Simulation summary

Within r²SCAN+U+rVV10, Cs3MnCl7 (P4/mbm) is found to have a Curie temperature of 14 K, a T_MF of 33 K, a Curie–Weiss temperature of 33 K and a spin-wave bandwidth of 11 meV.
intermetallic MnNi₂ (No. 141) was studied in r²SCAN, by a search for non-collinear orders, where its net magnetic moment (non-collinear calculation) equals 2.65 μB per formula unit.
Sn(OH)Cl (No. 12) was studied in r²SCAN+rVV10, where its energy separation ΔE to the next valence band equals 0.35 eV.
Interstitial O in wurtzite AlN (P63mc) (in the growth that favours it most) was studied in r²SCAN with HSE06 band edges, where its formation energy for E_F in the middle of the band gap equals 5.35 eV.